With PBEsol, we obtain for ReS₄Zn (space group P2/m) a unit cell volume of 99.27 Å³ and a number of atoms in the cell of 6. With PBEsol, we obtain for As₂GaNi₇ (space group I4/mmm) a unit cell volume of 243.8 Å³ and a number of formula units Z of 2. Calculations on Cu₂GeLa₂Sn (space group P6̄m2) with PBEsol yield a unit cell volume of 136.2 Å³ and a number of formula units Z of 1. Calculations on Cu₇Rh (space group P4/mmm) with HSE12 yield a unit cell volume of 97.74 Å³ and a number of atoms in the cell of 8. With MACE-MPA-0 (machine-learned potential), we obtain for Ag₂GaTi (space group P4/mmm) a unit cell volume of 68.81 Å³ and a number of formula units Z of 1. With r2SCAN, we obtain for C₃Nd₂O₉ (space group I2₁3) a unit cell volume of 827.1 Å³, a number of formula units Z of 4 and a volume per atom of 14.77 Å³. With WC, we obtain for B2 AlNi a unit cell volume (Z = 1) of 23.71 Å³. With r2SCAN+rVV10, we obtain for BiF₆KNa₂ (space group Pmn2₁) a unit cell volume of 268.8 Å³ and a number of formula units Z of 2. With PBE, we obtain for VCr3Te6 (space group R-3) a unit cell volume (hexagonal axes, Z = 3) of 756.4 Å³ and a volume per atom of 25.21 Å³. Calculations on CdCl₈Na₂U (space group P2/m) with r2SCAN+U yield a unit cell volume (12 atoms) of 331.4 Å³. With HSE06, we obtain for Mo₈Pd (space group I4/mmm) a unit cell volume (Z = 2) of 278.0 Å³ and a volume per atom of 15.45 Å³. Calculations on S₆Se₂W₃Zr (space group Imm2) with GFN1-xTB (tight binding) yield a unit cell volume (24 atoms) of 442.3 Å³. Calculations on rock-salt ScSb (space group Fm-3m) with r2SCAN+rVV10 yield a unit cell volume (8 atoms) of 201.2 Å³. With PET-OMat-S (machine-learned potential), we obtain for Ga3Al3P2As4 (space group P3m1) a unit cell volume of 272.2 Å³ and a number of atoms in the cell of 12. Calculations on Cd₄HgS₅ (space group I4̄) with r2SCAN yield a unit cell volume (20 atoms) of 510.3 Å³. Calculations on Zn4GeSi3P8 (space group P-4) with LDA yield a unit cell volume of 297.6 Å³ and a number of atoms in the cell of 16.